| crystal | space group | functional | result |
|---|---|---|---|
| Cu3AsSe2S2 | C2 | r2SCAN | rms displacement along one axis at 0 K (Cu) 0.052 Å; rms displacement along one axis at 0 K (As) 0.041 Å; rms displacement along one axis at 0 K (Se) 0.043 Å; rms displacement along one axis at 0 K (S) 0.052 Å |
| SrSi2O5 | Cmce | r2SCAN | rms displacement along one axis at 0 K (Sr) 0.040 Å; rms displacement along one axis at 0 K (Si) 0.039 Å; rms displacement along one axis at 0 K (O) 0.050 Å |
| Zn2(TeO3)F2 | Pnma | r2SCAN | rms displacement along one axis at 0 K (Zn) 0.042 Å; rms displacement along one axis at 0 K (Te) 0.033 Å; rms displacement along one axis at 0 K (O) 0.059 Å; rms displacement along one axis at 0 K (F) 0.064 Å |
| Ag₂GaAlO₄ | I4̄ | r2SCAN | rms displacement along one axis at 0 K (Ag) 0.051 Å; rms displacement along one axis at 0 K (Ga) 0.039 Å; rms displacement along one axis at 0 K (Al) 0.045 Å; rms displacement along one axis at 0 K (O) 0.059 Å |
| yttrium scandate | R3̄ | r2SCAN | rms displacement along one axis at 0 K (Y) 0.035 Å; rms displacement along one axis at 0 K (Sc) 0.040 Å; rms displacement along one axis at 0 K (O) 0.055 Å |
| Gd₃CuGeS₇ | P6₃ | r2SCAN | rms displacement along one axis at 0 K (Gd) 0.036 Å; rms displacement along one axis at 0 K (Cu) 0.049 Å; rms displacement along one axis at 0 K (Ge) 0.040 Å; rms displacement along one axis at 0 K (S) 0.050 Å |
| thiospinel Co₂MnS₄ | - | r2SCAN | rms displacement along one axis at 0 K (Co) 0.037 Å; rms displacement along one axis at 0 K (Mn) 0.044 Å; rms displacement along one axis at 0 K (S) 0.046 Å |
| magnesium thiogallate | R3̄m | r2SCAN+rVV10 | rms displacement along one axis at 0 K (Mg) 0.059 Å; rms displacement along one axis at 0 K (Ga) 0.044 Å; rms displacement along one axis at 0 K (S) 0.052 Å |
| normal spinel magnesium gallate | - | r2SCAN | rms displacement along one axis at 0 K (Mg) 0.047 Å; rms displacement along one axis at 0 K (Ga) 0.035 Å; rms displacement along one axis at 0 K (O) 0.051 Å |
| BaCaTe₄ | P4/nbm | r2SCAN+rVV10 | rms displacement along one axis at 0 K (Ba) 0.041 Å; rms displacement along one axis at 0 K (Ca) 0.057 Å; rms displacement along one axis at 0 K (Te) 0.043 Å |
| Sm2O2Se | P-3m1 | r2SCAN | rms displacement along one axis at 0 K (Sm) 0.031 Å; rms displacement along one axis at 0 K (O) 0.055 Å; rms displacement along one axis at 0 K (Se) 0.039 Å |
| BiGaO₃ | Pmc2₁ | r2SCAN | rms displacement along one axis at 0 K (Bi) 0.032 Å; rms displacement along one axis at 0 K (Ga) 0.036 Å; rms displacement along one axis at 0 K (O) 0.056 Å |